Within GGA-PBEsol, ScIn3GaN5 in R3m is found to have a unit-cell volume (hexagonal axes) of 431.6 Å³ and a number of formula units Z of 3.
Within optB86b-vdW, SnC2NH8I2Br in P1 is found to have a unit-cell volume of 245.6 Å³ and a number of atoms in the cell of 15.
Within LDA, 2H-WSe2 is found to have a unit-cell volume (Z = 2) of 117.6 Å³ and a volume per atom of 19.60 Å³.
In2TeSe in Ima2 was studied in GGA-PBEsol, where its unit-cell volume (16 atoms) equals 458.0 Å³ and its volume per atom equals 28.62 Å³.
Within PET-MAD-S 1.6+D3(BJ) (machine-learned potential), Sr2SnH8 in C2/m is found to have a unit-cell volume (22 atoms) of 319.1 Å³.
Within GGA-PBE, SnPbZr2O6 in P4/mmm is found to have a unit-cell volume of 146.1 Å³ and a number of atoms in the cell of 10.
Within r2SCAN+rVV10, Hg3HfS2Cl6 in P21/c is found to have a unit-cell volume (Z = 2) of 618.5 Å³.
Ti in Im-3m was studied in GGA-PBE, where its unit-cell volume equals 34.32 Å³, its number of atoms in the cell equals 2 and its volume per atom equals 17.16 Å³.
B2Al2NP3 in P3m1 was studied in SevenNet-0 (machine-learned potential), where its unit-cell volume equals 108.6 Å³ and its number of atoms in the cell equals 8.
Within r2SCAN+U, LiNiNbO4 in P4322 is found to have a unit-cell volume (28 atoms) of 309.1 Å³.
Within HSE, AgCuZnGeS4 in I-4 is found to have a unit-cell volume (Z = 2) of 324.6 Å³.
Within PET-OMat-S+D3(BJ) (machine-learned potential), NaLiSe in P4/nmm is found to have a unit-cell volume of 113.4 Å³ and a number of atoms in the cell of 6.
ScWO3 in R3c was studied in r2SCAN+U, where its unit-cell volume (hexagonal axes, 30 atoms) equals 357.9 Å³ and its volume per atom equals 11.93 Å³.
Sn4S5Se2Te in Cm was studied in GGA-PBE, where its unit-cell volume equals 638.9 Å³, its number of formula units Z equals 2 and its volume per atom equals 26.62 Å³.
Y8FeGa2 in C2/m was studied in GGA-PBEsol, where its unit-cell volume (22 atoms) equals 551.8 Å³ and its volume per atom equals 25.08 Å³.
MoPt in Pmma was studied in MEAM (force field), where its unit-cell volume equals 59.22 Å³ and its number of atoms in the cell equals 4.
AgCu2Au in P3m1 was studied in MACE-MPA-0 (machine-learned potential), where its unit-cell volume (4 atoms) equals 61.30 Å³ and its volume per atom equals 15.33 Å³.
Within GGA-PBEsol, La2AsSb in R-3m is found to have a unit-cell volume (hexagonal axes) of 371.3 Å³ and a number of formula units Z of 3.
Within GGA-PBEsol, VPt3 in P63/mmc is found to have a unit-cell volume (Z = 2) of 115.3 Å³.
Within r²SCAN, Ir2O3 in Imma is found to have a unit-cell volume of 223.8 Å³ and a number of formula units Z of 4.
AgCu2Al4 in Fmm2 was studied in PET-OMat-S (machine-learned potential), where its unit-cell volume (28 atoms) equals 419.4 Å³.
Within GGA-PBEsol, Bi2InSbSe6 in Pm is found to have a unit-cell volume (10 atoms) of 285.0 Å³.
ScAu2Sb in I4/mmm was studied in r2SCAN+SOC, where its unit-cell volume equals 158.2 Å³ and its number of formula units Z equals 2.
C10H6Cl2N2S2 in P-1 was studied in r2SCAN+D3(BJ), where its unit-cell volume (44 atoms) equals 544.2 Å³ and its volume per atom equals 12.37 Å³.